Calculated properties

## Hf1 O8 Ti1 W2 in P2/m
SevenNet-0 (machine-learned potential) results
remark: doubtful: it relaxed to a cell whose proportions differ from the given one's by over 8%
unit-cell volume: 144.7 Å³
number of atoms in the cell: 12
volume per atom: 12.06 Å³

## Co1 Ir3 in P4/mmm
r2SCAN results
unit cell volume: 53.72 Å³
number of atoms in the cell: 4